Simulation summary

AlInCaF6 (space group P312); PBEsol; average electron effective mass 0.89 mₑ
PtSrBr4 (space group I-4m2); r²SCAN+rVV10; average Bader volume per Sr atom 19.3 Å3; average Bader volume per Pt atom 27.4 Å3; average Bader volume per Br atom 35.5 Å3
BaSbAs2 (space group C2/m); r²SCAN+rVV10; V/N 30 Å³/atom
CsF(100) [Fm-3m] covered by SrMg(100) [Pm-3m]; r²SCAN+rVV10 (remark: this method failed a lab check: work of separation); work of separation 0.697 J/m2